Calculated properties

1. EuIrAs (P2_13): PBE+U (remark: another spin order may be lower) total magnetic moment per formula unit 7.01 μB
2. BiAsTe3 (P2_1/m): r2SCAN+rVV10 total magnetic moment per formula unit 0.00 μB
3. Ca2NiPtO6 (C2/m): r2SCAN+U total magnetic moment per formula unit 0.00 μB
4. Li2Ni3F8 (P4_332): r2SCAN+U (remark: the magnetic order is undecided) total magnetic moment per formula unit 6.00 μB
5. Mg8O7(OH)2 (P-1): r2SCAN+rVV10 total magnetic moment per formula unit 0.00 μB
6. Sr3FeV2O9 (P-3m1): r²SCAN (remark: another spin order may be lower) total magnetic moment per formula unit 4.00 μB
7. Sc3HfB6 (Amm2): r²SCAN total magnetic moment per formula unit 0.00 μB
8. Gd3Ga5O12 garnet: r²SCAN (remark: in its own antiferromagnetic order) total magnetic moment per formula unit 0.00 μB